DFT results

- zinc-blende BN, missing B atom neighboring a Si dopant on a B site (V_B–Si_B): r²SCAN complex binding energy (positive means attraction) for (Si_B-V_B)^+ from Si_B^+ + V_B^0 0.30 eV, complex binding energy (positive means attraction) for (Si_B-V_B)^0 from Si_B^+ + V_B^- 1.37 eV, complex binding energy (positive means attraction) for (Si_B-V_B)^- from Si_B^+ + V_B^2- 2.08 eV
- Mg2MnO6W (R3, no. 146): the RPA on the spins' coupling (on r2SCAN+U's orbitals) RPA energy difference ΔE = E(AFM) − E(FM) -7 meV per magnetic atom
- SnSr3Te4 (P4/mmm, no. 123): r2SCAN + spin-orbit coupling (remark: The undoped crystal's own electrons and holes change the coefficient by 10 μV/K or more up to 10¹⁸ per cm³ at 900 K, and the second set's often at heavier doping and lower temperature too. Those values hang on the gap, and on giving electrons and holes the same relaxation time. r2SCAN usually makes a gap too narrow. HSE06 gives these bands a gap of 1.06 eV) σ/τ (undoped, 600 K) 0.0024 ×10¹⁸ per Ω m s, σ/τ (undoped, 900 K) 0.065 ×10¹⁸ per Ω m s
- ClF5Si2 (I4mm, no. 107): LDA (remark: doubtful: it relaxed to a cell whose proportions differ from the given one's by over 8%) ΔH_f -2.5 eV/atom
- Ge3PZr5 (P63/mcm, no. 193): r²SCAN (remark: metallic, and in good metals electrons carry most of the heat) K/μ 1.50, longitudinal sound velocity 6.01 km/s, shear wave velocity 3.57 km/s, v_m 3.96 km/s, Debye temp. 443 K, κ_L,min 1.0 W/m-K
- SbSe3Si (R-3, no. 148), temp. 300 K: r2SCAN+rVV10 median speed of heat-carrying phonons along the highest-κ direction 1.6 km/s, τ_median of heat carriers along the axis of largest κ 12 ps
- amorphous Ti0.8La0.2O1.9 in contact with 4H-SiC: r2SCAN with hybrid band edges (remark: a learned potential made the glass; this method failed a lab check: barrier for electrons) CBO (barrier for electrons) -0.275 eV
- CuHTe (P-1, no. 2): r2SCAN+rVV10 ΔH_f 0.0 eV/atom